- Mg7Ga2Al2 (C2/m): r²SCAN mean Mg Bader volume 9.8 Å3, mean Ga Bader volume 43.6 Å3, mean Al Bader volume 33.3 Å3
- Nd₃Si₂S₈I (C2/c): r²SCAN mean Nd Bader volume 19.2 Å3, mean Si Bader volume 5.2 Å3, mean S Bader volume 27.9 Å3, mean I Bader volume 45.5 Å3
- HfZr₅Si₄ (P4/m): r²SCAN mean Hf Bader volume 18.2 Å3, mean Zr Bader volume 16.1 Å3, mean Si Bader volume 21.8 Å3
- Cs₃Tl₃CaCl₈ (R3̄m): r2SCAN+rVV10 mean Cs Bader volume 38.2 Å3, mean Tl Bader volume 33.1 Å3, mean Ca Bader volume 13.3 Å3, mean Cl Bader volume 35.0 Å3
- YPd₃Cu₂ (P6/mmm): r²SCAN mean Y Bader volume 16.1 Å3, mean Pd Bader volume 18.9 Å3, mean Cu Bader volume 13.3 Å3
- Ti₄Rh₂Zn₃ (C2/m): r²SCAN mean Ti Bader volume 11.2 Å3, mean Rh Bader volume 21.3 Å3, mean Zn Bader volume 15.9 Å3
- Pd₅SnTe (P4/mmm): r²SCAN mean Pd Bader volume 17.4 Å3, mean Sn Bader volume 16.0 Å3, mean Te Bader volume 20.9 Å3
- Ni₂RhPtGe₂ (P4mm): r²SCAN mean Ni Bader volume 10.6 Å3, mean Rh Bader volume 16.0 Å3, mean Pt Bader volume 18.2 Å3, mean Ge Bader volume 12.0 Å3